Calculated properties

compound & space group & case & method & result & expt. \\
\hline
Cs2SrCaBr6 & C2/m & - & r2SCAN+rVV10 & density 3.98 g/cm³; energy above competing phases 14 meV/atom; cohesive energy 3.73 eV/atom & - \\
thortveitite-type In2Ge2O7 & C2/m & - & DD-r2SCANH with spin-orbit coupling & calculated band gap 5.2 eV & band gap = 4.43 eV \\
KAuTe & #160 & - & r2SCAN meta-GGA & formation energy -0.7 eV per atom & - \\
TlBiOF$_2$ & #6 & - & r2SCAN meta-GGA & density 8.07 g/cm³; cohesive energy 3.59 eV/atom & - \\
NbS$_2$ & - & two-dimensional (2D) nanosheet, -1.5% uniaxial strain in its plane, at right angles to a shortest lattice vector & DFT (PBEsol) & density of states within about 0.2 eV of the Fermi level 0.826 states/eV per atom; energy relative to the unstrained cell 1.986 meV/atom; uniaxial stress, positive in tension -1.397 N/m & - \\
Nd2Si2O7 & C2/m & - & PET-OMat, quasi-harmonic to first order (on a structure that the potential relaxed and DFT didn't) & mean Grüneisen parameter at 300 K by a learned potential 0.30 & - \\
Li$_6$Ca$_5$In$_4$Cl$_{20}$ & #147 & - & at 0 K, the Pockels tensor & largest clamped Pockels coefficient r 0.00 pm/V; clamped n³r over the permittivity along the field in the best direction 0.00 pm/V; largest clamped n³r 0.00 pm/V & - \\
TiNbSi & #139 & - & r2SCAN meta-GGA & density 5.92 g/cm³; cohesive energy 5.92 eV/atom; states at Fermi level 0.59 per eV per atom & - \\
GaTeI & #156 & - & r2SCAN+rVV10 & density-of-states mass of the electrons 0.19 mₑ; electron mass in the lightest direction 0.15 mₑ; electron mass in the heaviest direction 0.34 mₑ; electrons' distance to the next band at their edge 2.95 eV; density-of-states mass of the holes 2.67 mₑ; hole mass in the lightest direction 1.28 mₑ & - \\
YSnP2 & R-3m & - & r2SCAN meta-GGA & density 4.97 g/cm³; energy above competing phases 207 meV/atom; states at Fermi level 0.48 per eV per atom & - \\
RuNi & #166 & - & DFT (PBEsol) & resistivity at 300 K 11 μΩ cm & - \\
TlI & #139 & - & HSE06 hybrid DFT & calculated band gap 2.7 eV & TlI (Cmcm): band gap = 2.8 eV \\
GdNb$_2$B$_2$H$_4$ & #65 & - & r2SCAN meta-GGA & volume 9 Å³ per atom & - \\
NpFe2Si2 & I4/mmm & - & r2SCAN meta-GGA & net magnetic moment 0.0 μB per atom & - \\
AgBiS2 & R-3m & - & a calculation of effective masses (r2SCAN on HSE06's structure, without spin-orbit coupling) & hole mass in the lightest direction 0.328 mₑ; hole mass in the heaviest direction 0.403 mₑ; holes' distance to the next band at their edge 0.69 eV & - \\
InGaNAs & R3m & - & PET-OMat-S (machine-learned potential) & lowest optical phonon at the zone centre (negative if imaginary) 70.13 cm⁻¹ & - \\
monoclinic LiYO$_2$ & - & - & r2SCAN+rVV10 & density 4.13 g/cm³; energy above competing phases 20 meV/atom; cohesive energy 6.11 eV/atom & LiYO2 (phase not stated): density = 4.12 g/cm³ \\
Hf2VCN2 & P3m1 & - & PET-MAD-S 1.6 (machine-learned potential) & bulk modulus 228 GPa & - \\
LiF & - & - & r2SCAN+rVV10 & net magnetic moment 0.0 μB per atom & - \\
antifluorite Na2Se & Fm-3m & at 2 GPa & PBEsol+SOC & hole mass (harmonic mean over directions) 0.703 m_e & - \\
zinc-blende ZnSe & F-43m & -2% biaxial strain in the (001) plane & HSE06@PBE & calculated smallest direct gap 2.404 eV & ZnSe (F-43m): band gap = 2.7 eV (p-type) \\
Cs$_3$As$_{11}$ & #5 & - & HSE06 hybrid DFT & calculated band gap 1.8 eV & - \\
RbLiGeF$_6$ & #216 & - & HSE06, on the structure from r2SCAN & electronic permittivity in HSE06 1.95 & - \\
WMoSe$_4$ & #12 & two-dimensional (2D) nanosheet, 2 layers & PET-OMAD-S+D3(BJ) (machine-learned potential) & cleavage energy 0.9 J/m² & - \\